First-principles data

Calculations on BaRh2Cu in No. 160 with DFT (r2SCAN) yield a cell volume (hexagonal axes) of 270.6 Å³ and a number of formula units Z of 3.
With hybrid DFT (HSE06), we obtain for Sr3In2As4 in No. 12 a cell volume of 556.4 Å³ and a number of formula units Z of 2.
Calculations on LiAsSe2 in No. 9 with DFT (r2SCAN) yield a cell volume (16 atoms) of 364.0 Å³.
With r2SCAN+rVV10, we obtain for NaAgGaAlO4 in P3m1 a cell volume (8 atoms) of 84.32 Å³ and a volume per atom of 10.54 Å³.